Formula, Symmetry, System, Method, Remark, Result, experiment
BaCdOTe, P63mc, -, "a thermal average over PBEsol's bands (fitted to HSE06's, with spin-orbit coupling)", -, electron conductivity mass m*c from the HSE06 band structure 0.233 m_e; conductivity effective mass of holes from the HSE06 band structure 0.426 m_e, -
TaPdPt4, C2/m, -, r2SCAN meta-GGA, -, optical absorption per unit volume of a small spherical particle in water between 400 and 700 nm 8.7 μm²/μm³; optical absorption per unit volume of a small spherical particle in water between 700 and 1350 nm 3.9 μm²/μm³, -
LiTbO2, Pnma, -, r2SCAN meta-GGA, -, avg. on-site spring constant k of Li 80 N/m; avg. on-site spring constant k of Tb 252 N/m; avg. on-site spring constant k of O 158 N/m, -
lead bromide iodide, P3m1, -, r²SCAN shifted to the HSE06 gap+SOC, -, refractive index n (λ → ∞) 2.43; high-frequency dielectric constant ε∞ 5.89; refractive index at a wavelength of 589 nm 2.68; optical birefringence (λ → ∞) 0.104; optical anisotropy Δn (589 nm) 0.180; direct optical absorption onset E_onset at 1 μm⁻¹ 2.47 eV, -
a-ZrO2, -, "Cu_i, arithmetic mean over sites", HSE06 hybrid DFT, this method failed its lab check; a learned potential made the glass, U_eff (q = +2) 1.45 eV; U_eff (q = +1) 2.43 eV; U_eff (q = 0) -0.48 eV, -
(130)-oriented Mn5Fe surface, Cmmm, -, r2SCAN meta-GGA, -, E_surf 2.08 J m-2, -
WRu3, Pm-3m, -, r2SCAN meta-GGA, -, imaginary dielectric function ε2 (interband only) at 0.5 eV 86; imaginary dielectric function ε2 (interband only) at 0.75 eV 48; imaginary dielectric function ε2 (interband only) at 1 eV 63; imaginary dielectric function ε2 (interband only) at 1.25 eV 48; imaginary dielectric function ε2 (interband only) at 1.5 eV 56; imaginary dielectric function ε2 (interband only) at 2 eV 37, -
lithium hydrogen difluoride, R-3m, -, HSE06 hybrid DFT, -, calculated band gap 10.68 eV, -
Cs2GaH3P4O14, P21/c, -, r2SCAN meta-GGA, -, 1s orbital population per H atom (occupied states) 0.4; centre of gravity of the occupied H 1s states with respect to the top of the valence band -7.48 eV; 3p orbital population per P atom (occupied states) 1.1; centre of gravity of the occupied P 3p states with respect to the top of the valence band -5.21 eV; 2p orbital population per O atom (occupied states) 5.0; centre of gravity of the occupied O 2p states with respect to the top of the valence band -2.68 eV, -
KThPt2Sb2, P-3m1, -, r²SCAN+rVV10, -, formation energy per atom -0.95 eV/atom, -
BaAg2TiSe3S, P1, electron transport, HSE06+SOC, -, S at carrier concentration 1e+18 cm⁻³ and T = 600 K -700 uV/K; S at carrier concentration 1e+19 cm⁻³ and T = 600 K -502 uV/K; S at carrier concentration 1e+20 cm⁻³ and T = 600 K -308 uV/K; S at carrier concentration 1e+21 cm⁻³ and T = 600 K -142 uV/K, -
SrZn2InAl, I4mm, -, r2SCAN meta-GGA, -, ε′(633 nm) -3.1; imaginary part of the dielectric function at 633 nm 24, -
silver(I) selenide, P-3m1, -, r2SCAN meta-GGA, -, density of electronic states g(E) within roughly 0.2 eV on either side of the Fermi level 0.159 states/eV per atom; mean carrier speed at the Fermi energy 3.643 10⁵ m/s, -
SrIrGe, P-6m2, -, r2SCAN meta-GGA, -, Sr-site Vzz -6.44 ×10²¹ V/m²; quadrupole asymmetry parameter for strontium 0.00; Sr quadrupolar coupling magnitude 47.5 MHz; highest-frequency Sr NQR line 7.92 MHz; Ge-site Vzz 11.9 ×10²¹ V/m²; quadrupole asymmetry parameter for germanium 0.00, -
Nd2USe5, Pnma, -, HSE06 hybrid DFT, 4f levels left out, calculated band gap 1.43 eV, -
hexagonal BN(0001) deposited on tetragonal BiOBr(001), -, -, r²SCAN+rVV10, -, interfacial work of separation 0.27 J m-2; closest atomic contact across the interface 3.31 Å; interface dipole (ID) -0.14 eV, -
m-hafnium dioxide, -, Nb_Hf–Sc_Hf, HSE06 hybrid DFT, -, transition level ε(+/0) measured from the VBM 0.36 eV; transition level ε(+/0) measured down from the CBM 5.33 eV; transition level ε(0/-) measured from the VBM 4.00 eV; transition level ε(0/-) measured down from the CBM 1.69 eV; transition level ε(-/2-) measured from the VBM 4.73 eV; transition level ε(-/2-) measured down from the CBM 0.95 eV, -
AlB2-type TiB2, P6/mmm, -, r2SCAN meta-GGA, -, formation energy per atom -1.11 eV/atom, formation enthalpy = -292.9 kJ/mol (298 K)
AsSBr, P-1, -, rVV10, "doubtful: the cells may differ in a second way, such as a distortion that only some of them made, so their differences needn't come from the stated change", electron effective mass 0.33 m_e, -
Fr5CuO2Te, P4/mmm, -, r2SCAN meta-GGA, -, electron effective mass 0.40 m_e, -
MoCu2Al, P4mm, -, LDA (VWN), -, calculated band gap 0.00 eV, -
CaV2O4, P21/c, -, r²SCAN+U, -, band gap pressure coefficient -9.9 meV/GPa; calculated derivative of the band gap with respect to ln V 1.81 eV; calculated dE_g^dir/d ln V 1.51 eV; d ln μ/d ln V of the magnetic moment μ 0.26; bulk modulus −V(∂P/∂V) 183 GPa, -
WMoSSe3, P21/m, "ultrathin sheet, 2 layers thick", rVV10, -, energy of cleavage 0.49 J m-2, -
RbYMnTe3, Cmcm, -, r²SCAN+rVV10 shifted to the HSE06 gap, -, refractive index n (λ → ∞) 2.52; high-frequency dielectric constant ε∞ 6.34; refractive index at a wavelength of 589 nm 2.85; optical birefringence (λ → ∞) 0.216; optical anisotropy Δn (589 nm) 0.419; direct optical absorption onset E_onset at 1 μm⁻¹ 2.46 eV, -
Sc2PSe, P4/mmm, -, GGA-PBEsol, -, electron-phonon resistivity at 300 K 17.0 μΩ cm, -
Sr2NiCuP2, P-6m2, -, r2SCAN meta-GGA, -, nearest-neighbour Cu–P distance 2.30 Å; nearest-neighbour Ni–P distance 2.30 Å; nearest-neighbour Sr–Ni distance 3.16 Å, -
MgY3N, Pm-3m, -, HSE06 hybrid DFT, -, cell volume per atom 23.2 A^3/atom, -
FeNi9Cu2, P4/mmm, -, r2SCAN meta-GGA, -, magnetization 0.80 T; DOS spin polarization at EF -56 %, -
La2Au2Ga, P4/mbm, -, r2SCAN meta-GGA, -, cell volume per atom 25.8 A^3/atom, -
NiAlS2, I212121, 300 K, r2SCAN meta-GGA, -, lattice contribution to the thermal conductivity 3.9 W/m-K; monoisotopic lattice thermal conductivity 3.9 W/m-K; lattice thermal conductivity at a grain size of 100 nm 2.3 W/m-K; lattice thermal diffusivity αL 1.9 mm²/s; heat capacity at constant volume (Cv) 2.01 MJ/(m³ K); mode-heat-capacity-weighted average anharmonic linewidth as a percentage of frequency 2.1, -
Sr2LaNbO6, C2/m, -, r2SCAN meta-GGA, -, E above hull 32 meV atom⁻¹; E_coh 6.37 eV/atom; D_calc 5.50 g/cm3, -
NiPd2B, Pmma, -, r2SCAN meta-GGA, -, unscreened Drude ħω_p 4.23 eV; minimum unscreened ħω_p over polarizations 3.55 eV; energy of the lowest plasmon mode 20.44 eV; negative of the ratio of the real to the imaginary part of the permittivity at 633 nm 0.33; solar absorptance of an opaque sample 35 %; visible light transmittance of a 10 nm film 23 %, -